Computed values

- Ti5SeS3 (space group Cm): PBEsol+DMFT γ_el 21.402 mJ/(mol K²)
- Rh₂La₆O (space group P2₁/c, #14): r²SCAN formation energy relative to the convex hull 33 meV/atom, cohesive energy of the solid 5.22 eV atom⁻¹, DOS at the Fermi level 0.81 per eV per atom, unrenormalized Sommerfeld coefficient γ_0 17.10 mJ/(mol K²), crystal density 7.00 g/cc
- Ni₄Nb (space group R-3m, #166): PBEsol+DMFT γ_el 54.15 mJ/(mol K²)
- CoNi2Pt (space group P4/mmm): r²SCAN formation energy relative to the convex hull 14 meV/atom, cohesive energy of the solid 5.02 eV atom⁻¹, DOS at the Fermi level 0.90 per eV per atom, unrenormalized Sommerfeld coefficient γ_0 8.52 mJ/(mol K²), crystal density 12.84 g/cc, formation energy with SOC -0.087 eV atom⁻¹
- YFe2SiP (space group I4mm): PBEsol+DMFT γ_el 7.385 mJ/(mol K²)
- SnFe₃Ge₂ (space group P6/mmm, #191): r²SCAN formation energy relative to the convex hull 95 meV/atom, cohesive energy of the solid 4.12 eV atom⁻¹, DOS at the Fermi level 0.37 per eV per atom, unrenormalized Sommerfeld coefficient γ_0 5.28 mJ/(mol K²), crystal density 7.62 g/cc, formation energy with SOC 0.044 eV atom⁻¹
- La17Al4V9N33 (space group F-43m): r²SCAN formation energy relative to the convex hull 9 meV/atom, cohesive energy of the solid 6.00 eV atom⁻¹, DOS at the Fermi level 0.31 per eV per atom, unrenormalized Sommerfeld coefficient γ_0 45.4 mJ/(mol K²), crystal density 5.87 g/cc
- Sc₈PTe₄S₃ (space group R-3m, #166): r²SCAN formation energy relative to the convex hull 42 meV/atom, cohesive energy of the solid 5.03 eV atom⁻¹, DOS at the Fermi level 0.36 per eV per atom, unrenormalized Sommerfeld coefficient γ_0 13.8 mJ/(mol K²), crystal density 4.82 g/cc, formation energy with SOC -1.676 eV atom⁻¹
- scandium monoxide (ScO) (space group R-3m, #166): r²SCAN formation energy relative to the convex hull 100 meV/atom, cohesive energy of the solid 6.55 eV atom⁻¹, DOS at the Fermi level 0.17 per eV per atom, unrenormalized Sommerfeld coefficient γ_0 0.80 mJ/(mol K²), crystal density 3.56 g/cc
- BaMnAsF (space group P4/nmm): r²SCAN heat capacity at 50 K and constant volume 30.4 J/(mol K), heat capacity at 100 K and constant volume 64.8 J/(mol K), heat capacity at 200 K and constant volume 88.0 J/(mol K), heat capacity at 298 K and constant volume 94.4 J/(mol K), heat capacity at 600 K and constant volume 98.4 J/(mol K), heat capacity at 1000 K and constant volume 99.2 J/(mol K)
- Sr2MgSbO6 (space group Fm-3m): r²SCAN formation energy relative to the convex hull 38 meV/atom, cohesive energy of the solid 4.97 eV atom⁻¹, DOS at the Fermi level 0.40 per eV per atom, unrenormalized Sommerfeld coefficient γ_0 9.3 mJ/(mol K²), crystal density 5.43 g/cc, formation energy with SOC -2.473 eV atom⁻¹
- WGaInO₆ (space group P-31c, #163): r²SCAN lattice vibrational entropy at 50 K 11.7 J/(mol K), lattice vibrational entropy at 100 K 42.3 J/(mol K), lattice vibrational entropy at 200 K 109.8 J/(mol K), lattice vibrational entropy at 298 K 169.2 J/(mol K), lattice vibrational entropy at 600 K 302.4 J/(mol K), lattice vibrational entropy at 1000 K 411.3 J/(mol K)